tetragonal Ni₉MnHf₂ (#123) was studied in r2SCAN, where its unit cell volume (Z = 1) equals 145.9 Å³.
Within PBEsol, trigonal AlIn₃P₂As₂ (#156) is found to have a cell volume of 203.0 Å³, a number of formula units Z of 1 and a volume per atom of 25.38 Å³.